DFT results

NaYI4 (space group P2/m) by r2SCAN+rVV10 => energy above the convex hull 15 meV/atom, E_coh 3.44 eV atom⁻¹, density 4.39 g/cm³, DFT+SOC formation energy -1.540 eV atom⁻¹
Y3CuO6 (space group P-1), interstitial H by r2SCAN with HSE06 band edges => number of unpaired electrons (q = +1) 0.00, number of unpaired electrons (q = 0) 1
Ca2MnPd5Cu2 (space group P4/mbm, #127) by r²SCAN => density of states at the Fermi level 0.27 per eV per atom
C10H16Cu3N10Zn (space group P-1) by r2SCAN+rVV10 => average Bader volume per Cu atom 12.5 Å^3, average Bader volume per Zn atom 11.4 Å^3, average Bader volume per C atom 10.5 Å^3, average Bader volume per N atom 17.0 Å^3, average Bader volume per H atom 5.1 Å^3
CuCd2GaTe4 (space group I-42m, #121) by r2SCAN+rVV10 => compression modulus 49 GPa
Cu2CdSiSe3S (space group Cm, #8), temperature: 300 K by r²SCAN => κ_L ∥ a (within one 100 nm grain) 1.7 W m⁻¹ K⁻¹, b-axis lattice thermal conductivity of a single 100 nm grain 1.6 W m⁻¹ K⁻¹, c-axis κ_ph within one 100 nm crystallite 1.4 W m⁻¹ K⁻¹
Na6MnTe4 (space group P63mc, #186) by r2SCAN+rVV10 => basal-plane hole effective mass 3.1 m_0, m_h* (∥ c) 0.89 m_0
IrPdAs (space group P4/nmm) by r²SCAN => electric field gradient (EFG) V_zz at arsenic nuclei -9.80 ×10²¹ V/m², electric field gradient asymmetry η at the arsenic nucleus 0.00, magnitude of the As quadrupole coupling constant 73.7 MHz, highest As NQR frequency 36.9 MHz
scheelite calcium tungstate by r2SCAN+rVV10 => density 6.24 g/cm³, signed distance to the hull of all other phases (positive above) -130 meV/atom, E_coh 6.56 eV atom⁻¹ [lab value: density = 6.1 g/cm³ (scheelite, single crystal)]
MgNb2O6 (100)/Si (110) interface by r2SCAN+rVV10 with HSE06 band edges => hole barrier from MgNb2O6 into Si -3.54 eV, electron barrier from Si into MgNb2O6 0.529 eV
BaFeO3 (space group P63/mmc, #194) by r2SCAN+U => average Bader volume per Ba atom 21.4 Å^3, average Bader volume per Fe atom 6.9 Å^3, average Bader volume per O atom 12.4 Å^3
La4FeRu3As4O4 (space group P-42m, #111) by r²SCAN => Fe local moment 2.44 Bohr magnetons, As local moment -0.03 Bohr magnetons